Formula  Symmetry  Method  Remark  Result
Ag2FeCuSb2O8  P-4  HSE06 hybrid DFT  doubtful: it relaxed to a cell whose proportions differ from the given one's by over 8%  conventional cell volume 224.4 Å³; number of formula units Z 1
HfTiC₂  P4/mmm  DFT (PBEsol)  -  conventional cell volume 44.71 Å³; number of formula units Z 1
CsBeAuS₂  Cmme  HSEsol  -  conventional cell volume 470.6 Å³; number of formula units Z 4
FeCo₂In  P4/mmm  DFT (PBEsol)  -  conventional cell volume (Z = 1) 51.24 Å³
TiCo  P-6m2  PET-OMat-S (machine-learned potential)  -  conventional cell volume (2 atoms) 26.85 Å³
NaH  Fm-3m  DFT (PBE)  -  conventional cell volume 113.2 Å³; number of atoms in the cell 8
MgYZn₄  P6/mmm  HSE06 hybrid DFT  -  conventional cell volume (Z = 1) 112.5 Å³; volume per atom 18.75 Å³
Os2Be17  R-3m  r2SCAN meta-GGA  -  conventional cell volume (hexagonal axes) 469.7 Å³; number of formula units Z 3; volume per atom 8.240 Å³
LuY3ZrIn3  P-6c2  r2SCAN meta-GGA  -  conventional cell volume 438.1 Å³; number of formula units Z 2; volume per atom 27.38 Å³
HfZrTe₂O₈  Pnc2  r²SCAN+D4  -  conventional cell volume (48 atoms) 603.4 Å³
Ni₄Ir₃Al₄Si₄  P4̄3m  r2SCAN meta-GGA  -  conventional cell volume 192.2 Å³; number of atoms in the cell 15
Swarts reagent (SbF₃)  Fm3̄m  r2SCAN meta-GGA  -  conventional cell volume (Z = 4) 175.9 Å³; volume per atom 10.99 Å³
SnGe₇  P3m1  RPBE  -  conventional cell volume 209.1 Å³; number of formula units Z 1
CuAlSnSe₄  I4̄  DFT (PBEsol)  -  conventional cell volume 339.5 Å³; number of formula units Z 2
Ag₂AuAsCl₆  Fm3̄m  DFT (PBEsol)  -  conventional cell volume (Z = 4) 972.3 Å³
LaPdGe  I41md  r2SCAN meta-GGA  -  conventional cell volume (Z = 4) 277.9 Å³